Within DFT-r2SCAN, Pt3Si (P2_1/m) is found to have a second-order elastic constant C11 of 307 GPa, a second-order elastic constant C12 of 199 GPa, a second-order elastic constant C13 of 174 GPa, a second-order elastic constant C22 of 300 GPa, a second-order elastic constant C23 of 193 GPa and a second-order elastic constant C33 of 219 GPa.

Within DFT-r2SCAN, Cu3Sb (Fm-3m) (remark: elastically unstable) is found to have a second-order elastic constant C11 of 82.8 GPa, a second-order elastic constant C12 of 127 GPa and a second-order elastic constant C44 of 13.5 GPa.

Within DFT-r2SCAN, CuAl2(P2O7)2 (P2_1/c) is found to have a second-order elastic constant C11 of 183 GPa, a second-order elastic constant C12 of 43.8 GPa, a second-order elastic constant C13 of 29.7 GPa, a second-order elastic constant C22 of 163 GPa, a second-order elastic constant C23 of 28.0 GPa and a second-order elastic constant C33 of 175 GPa.

Within DFT-r2SCAN, La4CoAu (C2/c) (remark: elastically unstable) is found to have a second-order elastic constant C11 of 63.1 GPa, a second-order elastic constant C12 of 28.1 GPa, a second-order elastic constant C13 of 38.9 GPa, a second-order elastic constant C22 of 61.4 GPa, a second-order elastic constant C23 of 30.0 GPa and a second-order elastic constant C33 of 63.0 GPa.

Within DFT-r2SCAN, AcN2 (C2/c) is found to have a second-order elastic constant C11 of 193 GPa, a second-order elastic constant C12 of 66.0 GPa, a second-order elastic constant C13 of 71.4 GPa, a second-order elastic constant C22 of 145 GPa, a second-order elastic constant C23 of 84.6 GPa and a second-order elastic constant C33 of 142 GPa.

Within r²SCAN+U, MgV4O8F4 (P1) is found to have a second-order elastic constant C45 of 0.8 GPa, a second-order elastic constant C46 of 0.7 GPa and a second-order elastic constant C56 of 11.3 GPa.

La2CF (R-3m) was studied in DFT-r2SCAN, where its second-order elastic constant C11 equals 156 GPa, its second-order elastic constant C12 equals 52.8 GPa, its second-order elastic constant C13 equals 58.8 GPa, its second-order elastic constant C33 equals 92.7 GPa, its second-order elastic constant C44 equals 50.3 GPa and its second-order elastic constant C14 equals 13.6 GPa.

Within DFT-r2SCAN, Au8In3 (C2/m) is found to have a second-order elastic constant C11 of 141 GPa, a second-order elastic constant C12 of 112 GPa, a second-order elastic constant C13 of 105 GPa, a second-order elastic constant C22 of 141 GPa, a second-order elastic constant C23 of 122 GPa and a second-order elastic constant C33 of 120 GPa.

Within DFT-r2SCAN, Hf3Ti2In4 (C2/m) is found to have a second-order elastic constant C11 of 175 GPa, a second-order elastic constant C12 of 90.7 GPa, a second-order elastic constant C13 of 53.1 GPa, a second-order elastic constant C22 of 128 GPa, a second-order elastic constant C23 of 88.1 GPa and a second-order elastic constant C33 of 158 GPa.

Within DFT-r2SCAN, La2ZnO4 (Pnma) is found to have a second-order elastic constant C11 of 171 GPa, a second-order elastic constant C12 of 78.3 GPa, a second-order elastic constant C13 of 66.7 GPa, a second-order elastic constant C22 of 179 GPa, a second-order elastic constant C23 of 57.8 GPa and a second-order elastic constant C33 of 116 GPa.

Within DFT-r2SCAN, Mn3Pd4Pt (Cmmm) is found to have a second-order elastic constant C44 of 84.4 GPa, a second-order elastic constant C55 of 91.4 GPa and a second-order elastic constant C66 of 103 GPa.

Within DFT-r2SCAN, NiSi4P4 (P1) is found to have a second-order elastic constant C24 of 31.1 GPa, a second-order elastic constant C25 of -10.5 GPa, a second-order elastic constant C26 of -8.8 GPa, a second-order elastic constant C34 of -6.8 GPa, a second-order elastic constant C35 of 21.3 GPa and a second-order elastic constant C36 of 7.1 GPa.

Within r²SCAN+U, Rb2MnCl2F2 (I4/mmm) is found to have a second-order elastic constant C11 of 58.3 GPa, a second-order elastic constant C12 of 36.9 GPa, a second-order elastic constant C13 of 11.3 GPa, a second-order elastic constant C33 of 45.7 GPa, a second-order elastic constant C44 of 7.5 GPa and a second-order elastic constant C66 of 37.7 GPa.

Within DFT-r2SCAN, Ba2InGaO5 (Imma) is found to have a second-order elastic constant C11 of 208 GPa, a second-order elastic constant C12 of 59.5 GPa, a second-order elastic constant C13 of 70.9 GPa, a second-order elastic constant C22 of 158 GPa, a second-order elastic constant C23 of 87.2 GPa and a second-order elastic constant C33 of 204 GPa.

Within DFT-r2SCAN, Hf5Fe4Pd (P4/mmm) is found to have a second-order elastic constant C11 of 257 GPa, a second-order elastic constant C12 of 94.9 GPa, a second-order elastic constant C13 of 98.8 GPa, a second-order elastic constant C33 of 280 GPa, a second-order elastic constant C44 of 57.5 GPa and a second-order elastic constant C66 of 63.5 GPa.

Within DFT-r2SCAN, Sr2RhNbO6 (R-3) is found to have a second-order elastic constant C11 of 251 GPa, a second-order elastic constant C12 of 173 GPa, a second-order elastic constant C13 of 142 GPa, a second-order elastic constant C33 of 245 GPa, a second-order elastic constant C44 of 74.1 GPa and a second-order elastic constant C14 of 11.1 GPa.

Zn2PtO4 (P4_322) was studied in DFT-r2SCAN, where its second-order elastic constant C11 equals 259 GPa, its second-order elastic constant C12 equals 131 GPa, its second-order elastic constant C13 equals 147 GPa, its second-order elastic constant C33 equals 243 GPa, its second-order elastic constant C44 equals 68.6 GPa and its second-order elastic constant C66 equals 50.7 GPa.

Within r²SCAN+rVV10, RbCuMgSe2 (Cmme) is found to have a second-order elastic constant C11 of 41.2 GPa, a second-order elastic constant C12 of 9.3 GPa, a second-order elastic constant C13 of 16.6 GPa, a second-order elastic constant C22 of 47.1 GPa, a second-order elastic constant C23 of 23.4 GPa and a second-order elastic constant C33 of 43.9 GPa.

Ta3GaSi (Cmmm) was studied in DFT-r2SCAN, where its second-order elastic constant C44 equals 150 GPa, its second-order elastic constant C55 equals 153 GPa and its second-order elastic constant C66 equals 121 GPa.

ScCoZn (Imma) was studied in DFT-r2SCAN, where its second-order elastic constant C44 equals 64.8 GPa, its second-order elastic constant C55 equals 54.1 GPa and its second-order elastic constant C66 equals 46.3 GPa.

BiHfTaO6 (P-31c) was studied in DFT-r2SCAN, where its second-order elastic constant C11 equals 301 GPa, its second-order elastic constant C12 equals 141 GPa, its second-order elastic constant C13 equals 99.3 GPa, its second-order elastic constant C33 equals 157 GPa, its second-order elastic constant C44 equals 72.5 GPa and its second-order elastic constant C15 equals 18.7 GPa.

Within r²SCAN+U, CuFeO3 (R-3) is found to have a second-order elastic constant C15 of -3.5 GPa.

Y3Ga5TiO14 (P321) was studied in DFT-r2SCAN, where its second-order elastic constant C11 equals 202 GPa, its second-order elastic constant C12 equals 132 GPa, its second-order elastic constant C13 equals 108 GPa, its second-order elastic constant C33 equals 318 GPa, its second-order elastic constant C44 equals 33.4 GPa and its second-order elastic constant C14 equals -10.1 GPa.

Within r²SCAN+rVV10, PtGeSeS2 (C2/m) is found to have a second-order elastic constant C11 of 37.5 GPa, a second-order elastic constant C12 of 11.0 GPa, a second-order elastic constant C13 of 10.6 GPa, a second-order elastic constant C22 of 166 GPa, a second-order elastic constant C23 of 21.9 GPa and a second-order elastic constant C33 of 37.9 GPa.

Within r²SCAN+rVV10, C4H9Cl3Sn (P2_1/m) (remark: elastically unstable) is found to have a second-order elastic constant C44 of -0.1 GPa, a second-order elastic constant C55 of 4.2 GPa, a second-order elastic constant C66 of 3.3 GPa, a second-order elastic constant C15 of 1.2 GPa, a second-order elastic constant C25 of 0.3 GPa and a second-order elastic constant C35 of -2.3 GPa.

C8H24FeGe4N2S10 (I-4) was studied in r²SCAN+rVV10, where its second-order elastic constant C16 equals -0.5 GPa.

Within DFT-r2SCAN, ZrNb2Mo2 (Cmcm) is found to have a second-order elastic constant C44 of 75.1 GPa, a second-order elastic constant C55 of 12.7 GPa and a second-order elastic constant C66 of 41.6 GPa.

Within DFT-r2SCAN, Zr2Pt9Ga (P4/mmm) is found to have a second-order elastic constant C11 of 326 GPa, a second-order elastic constant C12 of 195 GPa, a second-order elastic constant C13 of 194 GPa, a second-order elastic constant C33 of 324 GPa, a second-order elastic constant C44 of 113 GPa and a second-order elastic constant C66 of 116 GPa.

Within DFT-r2SCAN, In2HfO5 (Pnma) is found to have a second-order elastic constant C44 of 48.9 GPa, a second-order elastic constant C55 of 66.0 GPa and a second-order elastic constant C66 of 85.6 GPa.

Within r²SCAN+rVV10, ScPSe2S2 (P-1) is found to have a second-order elastic constant C44 of 6.8 GPa, a second-order elastic constant C55 of 12.7 GPa, a second-order elastic constant C66 of 20.7 GPa, a second-order elastic constant C14 of 1.9 GPa, a second-order elastic constant C15 of -2.8 GPa and a second-order elastic constant C16 of -15.7 GPa.

Ca2Mg3Ga2 (C2/m) was studied in DFT-r2SCAN, where its second-order elastic constant C44 equals 34.7 GPa, its second-order elastic constant C55 equals 15.6 GPa, its second-order elastic constant C66 equals 35.6 GPa, its second-order elastic constant C15 equals 1.3 GPa, its second-order elastic constant C25 equals -2.1 GPa and its second-order elastic constant C35 equals 5.6 GPa.

Na3Sc(BO3)2 (P21/c) was studied in DFT-r2SCAN, where its second-order elastic constant C44 equals 17.3 GPa, its second-order elastic constant C55 equals 37.2 GPa, its second-order elastic constant C66 equals 77.6 GPa, its second-order elastic constant C15 equals 39.5 GPa, its second-order elastic constant C25 equals 1.6 GPa and its second-order elastic constant C35 equals 22.5 GPa.